Within r2SCAN meta-GGA, NaMo6Se8 in R-3 is found to have a modulus of rigidity (G) of 15.5 GPa, a tensile modulus of 41.6 GPa, a ν of 0.34, a density of 6.36 g/cc, a bulk modulus of elasticity of 41.5 GPa and a universal anisotropy index (5G_V/G_R + K_V/K_R − 6) of 5.7.